Iron replacing tantalum in Sr3Ta6Si4O26 (P-62m) was studied in r²SCAN with HSE06 band edges (remark: further charges may be stable), where its no. of unpaired e⁻ (charge +2) equals 5, its no. of unpaired e⁻ (charge 0) equals 3, its no. of unpaired e⁻ (charge -1) equals 4, its no. of unpaired e⁻ (charge -2) equals 5 and its no. of unpaired e⁻ (charge -3) equals 4.
Within r²SCAN+rVV10 with HSE06 band edges, aluminum replacing tin in 2H-SnS2 is found to have a no. of unpaired e⁻ (charge +1) of 0.00, a no. of unpaired e⁻ (charge 0) of 1 and a no. of unpaired e⁻ (charge -1) of 0.00.
Molybdenum replacing tellurium in β-TeO3 was studied in r²SCAN with HSE06 band edges, where its no. of unpaired e⁻ (charge +3) equals 1, its no. of unpaired e⁻ (charge +2) equals 0.00 and its no. of unpaired e⁻ (charge 0) equals 0.00.
A native sulfur interstitial in ordered ZnSe0.5S0.5 (R3m) was studied in r²SCAN with HSE06 band edges, where its no. of unpaired e⁻ (charge +1) equals 1 and its no. of unpaired e⁻ (charge 0) equals 0.00.